Formula & Symmetry & Functional & Monolayer strain on release from the crystal [%] & Interlayer spacing in the crystal [Å] & Closest interlayer contact distance [Å] \\
\hline
BiScTe$_3$ & R3m, #160 & r²SCAN+rVV10 & 0.2 & 10.32 & 3.93 \\